[rev-vdW-DF2] tetragonal Al1 Ge1 Y1 (I4/mmm, tetragonal), point defect Hf_Y, 1 in 10: density of states within about 0.4 eV of the Fermi energy = 0.428 states/eV per atom
[r2SCAN with HSE06 band edges] hexagonal Ba3 O9 Te2 (P6_3/mmc, hexagonal), point defect C_O, site 6h at 0.86 0.71 0.25: unpaired electron count at charge +4 = 0.00, unpaired electron count at charge +2 = 0.00, unpaired electron count at charge +1 = 1, unpaired electron count at charge 0 = 0.00
[DFT-r2SCAN] orthorhombic C2 Mn1 Y2 (Pnma, orthorhombic): rigidity modulus = 71.1 GPa, E = 176 GPa, Poisson's ratio (μ) = 0.24, density = 5.46 g/cm³, bulk modulus of elasticity = 112 GPa, universal anisotropy = 0.32
[DFT-HSE06] monoclinic Eu1 O7 P2 Rb2 (C2/c, monoclinic): calculated minimum direct energy gap = 2.59 eV